Computed values

Within HSE06+SOC, electrons as charge carriers in Lu2TiO5 in C2/c, no. 15 is found to have a Seebeck coefficient at 900 K (doping 1e+18 per cm³) of -811 μV/K, a Seebeck coefficient at 900 K (doping 1e+19 per cm³) of -613 μV/K, a Seebeck coefficient at 900 K (doping 1e+20 per cm³) of -414 μV/K and a Seebeck coefficient at 900 K (doping 1e+21 per cm³) of -218 μV/K.

LaNb6Sn6 in P6/mmm, no. 191 was studied in r²SCAN, where its reflectance (450 nm) equals 47 %, its reflectance (550 nm) equals 47 %, its reflectance (633 nm) equals 51 % and its reflectance (650 nm) equals 51 %.

Within r²SCAN+rVV10, K2LiPbBr5 in Cmc21, no. 36 is found to have a mean Bader charge (K) of 0.85 e, a mean Bader charge (Li) of 0.90 e, a mean Bader charge (Pb) of 1.18 e and a mean Bader charge (Br) of -0.76 e.

An interstitial Cu atom in Ca6Sn2O in Fm-3m, no. 225 was studied in the study of a defect (r²SCAN, against HSE06's band edges), where its defect's formation energy in mid-gap, under the growth that favours it equals 1.50 eV and its interstitial's formation energy in mid-gap, from its element equals 1.25 eV.

Cu2AuF6 in P-1, no. 2 was studied in HSE, where its calculated band gap equals 0.67 eV.

Ni3N in P6322, no. 182 was studied in r²SCAN, where its lowest optical phonon at the zone centre (negative if imaginary) equals 141.6 cm⁻¹.

Si3As4 in P-43m, no. 215 was studied in r²SCAN, where its gap slope with pressure equals -36.4 meV/GPa, its calculated gap slope with log volume equals 2.40 eV, its calculated least direct gap slope with log volume equals 1.69 eV and its hydrostatic bulk modulus equals 65.9 GPa.

In the lab, TiW on Si shows a Schottky barrier for electrons of 0.68 eV ((100) face, n-type Si; contact is Ti-W alloy, forward current vs temperature) and a Schottky barrier for holes of 0.54 eV ((100) face, p-type Si; contact is Ti-W alloy, forward current vs temperature). TiW(111) [bcc (111)]/Si(111) was studied in r²SCAN+rVV10 with HSE06 band edges (remark: this method failed a lab check: a barrier's change between two metals on one substrate), where its electron barrier equals 0.428 eV and its hole barrier equals 0.687 eV.

Within r²SCAN, Sr2AgIn7 in P-4m2, no. 115 is found to have an interband ε2 (3 eV) of 14 and an interband ε2 (5 eV) of 3.7.

Cs2Ag2ZnHgSe4 in C222, no. 21 was studied in rev-vdW-DF2 (remark: doubtful: the gap is so narrow that the bands may be inverted), where its electron effective mass equals 0.11 electron masses.

Within HSE06+SOC, Ba3Cd2Sb4 in C2/m, no. 12 is found to have a undoped conductivity over relaxation time (best conducting, 300 K) of 14 ×10¹⁸ per Ω m s, a undoped conductivity over relaxation time (best conducting, 600 K) of 21 ×10¹⁸ per Ω m s, a undoped conductivity over relaxation time (best conducting, 900 K) of 27 ×10¹⁸ per Ω m s, a undoped conductivity over relaxation time (second, 300 K) of 11 ×10¹⁸ per Ω m s, a undoped conductivity over relaxation time (second, 600 K) of 16 ×10¹⁸ per Ω m s and a undoped conductivity over relaxation time (second, 900 K) of 20 ×10¹⁸ per Ω m s.

Nb4ZnC2S in P-6m2, no. 187 was studied in r²SCAN, where its plasma frequency equals 4.01 eV, its rms Fermi velocity equals 4.25 ×10⁵ m/s, its resistivity times mean free path equals 13.8 ×10⁻¹⁶ Ω m², its lowest plasma frequency equals 3.69 eV, its highest plasma frequency equals 4.16 eV and its resistivity times mean free path along best axis equals 12.9 ×10⁻¹⁶ Ω m².

La2Pd3AgSi4 in P-4m2, no. 115 was studied in r²SCAN, where its electrons per atom (filled shells, Ag 4d) equals 9.7, its band centre from the Fermi level (filled shells, Ag 4d) equals -5.47 eV, its electrons per atom (filled shells, Si 3p) equals 2.9 and its band centre from the Fermi level (filled shells, Si 3p) equals -3.13 eV.

Within r²SCAN, Sr2Pd2Al in Immm, no. 71 is found to have a formation energy of -0.68 eV per atom.

Within r²SCAN+SOC, holes in ordered Mg0.5Cd0.5O in Cm, no. 8 is found to have a Seebeck coefficient at 600 K (doping 1e+18 per cm³) of 748 μV/K, a Seebeck coefficient at 600 K (doping 1e+19 per cm³) of 550 μV/K, a Seebeck coefficient at 600 K (doping 1e+20 per cm³) of 351 μV/K and a Seebeck coefficient at 600 K (doping 1e+21 per cm³) of 154 μV/K.

Within r²SCAN+rVV10, CsThSe2Cl in P21/m is found to have a field gradient Vzz (Cs) of -5.74 ×10²¹ V/m², a field gradient's asymmetry (Cs) of 0.51, a quadrupole coupling size (Cs) of 0.476 MHz, a highest NQR line (Cs) of 0.099 MHz, a field gradient Vzz (Th) of 12.4 ×10²¹ V/m² and a field gradient's asymmetry (Th) of 0.64.

The (100) surface of ErIrGe2 in Immm (ending in ErIrGe2 over ErIrGe2) was studied in r²SCAN, where its work function equals 4.36 eV.

Neutral antisite Ge on the Pt sublattice in filled skutterudite LaPt4Ge12 (34-atom cell, from the pure elements) was studied in rev-vdW-DF2 (remark: doubtful: it includes the strain energy of another functional's geometry), where its formation energy equals 1.73 eV.

ordered CaTe0.5S0.5 in P63/mmc, no. 194 was studied in r²SCAN+rVV10, where its bulk over shear modulus equals 1.49, its longitudinal sound speed equals 5.14 km/s, its transverse sound speed equals 3.06 km/s, its mean sound speed equals 3.39 km/s, its Debye temperature equals 335 K and its minimum lattice thermal conductivity equals 0.69 W/(m K).

Pd(BF4)2 in C2/m, no. 12 was studied in r²SCAN+rVV10 shifted to the HSE06 gap, where its refractive index at 589 nm (along b) equals 1.43, its refractive index at 589 nm (at 47° from a) equals 1.48 and its refractive index at 589 nm (at 32° from c) equals 1.56.

Hf4Ti2Ta6Re3Au4 in Cmmm was studied in GGA-PBEsol, where its volume equals 17.5 Å³ per atom.

Within r²SCAN, SrAg2TiF8 in P2/m, no. 10 (remark: without LO-TO splitting) is found to have a highest zone-center phonon of 590 cm⁻¹.

La2IrPt in Amm2, no. 38 was studied in r²SCAN, where its permittivity at 633 nm (ε1) equals 5.0 and its permittivity at 633 nm (ε2) equals 26.

Within r²SCAN, Ti3AuO in Pm-3m, no. 221 is found to have a mean Bader basin volume (Ti) of 10.7 Å³, a mean Bader basin volume (Au) of 28.1 Å³ and a mean Bader basin volume (O) of 9.6 Å³.

Measurements on AgAlSe2 (chalcopyrite, I-42d) find a density of 5.07 g/cm³ (X-ray). Within r²SCAN+rVV10, AgAlSe2 in P212121, no. 19 is found to have a density of 4.98 g/cm³, an energy above competing phases of 14 meV/atom and a cohesive energy of 3.78 eV/atom.

Within r²SCAN, CaZn2Al5 in Immm, no. 71 is found to have a quadrupole coupling size (Zn) of 4.21 MHz and a highest NQR line (Zn) of 1.16 MHz.

TiAs2-type HfSb2 was studied in r²SCAN, where its states at Fermi level with spin-orbit coupling equals 0.16 per eV per atom.

Within r²SCAN, Ca5YGa6 in Immm, no. 71 is found to have a shear modulus of 20.0 GPa, a Young's modulus of 52.2 GPa, a Poisson ratio of 0.31, a density of 4.09 g/cm³, a hydrostatic bulk modulus of 43.9 GPa and a universal anisotropy index of 11.

Within r²SCAN+rVV10, GeSeTe in P21/m, no. 11 is found to have a highest zone-centre vibration of the computed cell of 229.8 cm⁻¹.

the C15 ScNi2(110) surface (terminated by half a plane of Ni, with ScNi beneath) was studied in r²SCAN, where its work function equals 3.99 eV.

Y6RuTe2 in P-62m, no. 189 was studied in r²SCAN+rVV10, where its reflectance (450 nm) equals 44 %, its reflectance (550 nm) equals 47 %, its reflectance (633 nm) equals 44 % and its reflectance (650 nm) equals 46 %.

ZnS in P3m1, no. 156 was studied in r²SCAN, where its isochoric specific heat at 298 K equals 0.462 J/(g K).